compound, symmetry, system, theory, remark, result
sodium lutetium palladium oxide (NaLuPd6O8), Pm-3, single aluminum impurity atom, r2SCAN, it replaces Pd, heat of solution ΔH_sol at the solubility limit 2.29 eV; volume change -4.0 Å³ per solute atom
BiSb3Te6, Cm, Bi-site vacancy (V_Bi), r2SCAN+rVV10 with HSE06 band edges, -, (0/-1) acceptor level above the valence band 0.00 eV; (0/-1) acceptor level below the conduction band 0.52 eV; (-1/-2) double acceptor level above the valence band 0.00 eV; (-1/-2) double acceptor level below the conduction band 0.51 eV; (-2/-3) triple acceptor level above the valence band 0.01 eV; (-2/-3) triple acceptor level below the conduction band 0.51 eV
magnesium beryllium lead arsenide (MgBePb2As4), I-4, -, HSE06, -, calculated Eg^dir 0.355 eV
iridium zinc gallium germanide (Ir4Zn2GaGe), P4/mmm, -, r2SCAN, -, spectral reflectance R(λ) at 450 nm 48 %; spectral reflectance R(λ) at 550 nm 47 %; spectral reflectance R(λ) at 633 nm 48 %; spectral reflectance R(λ) at 650 nm 49 %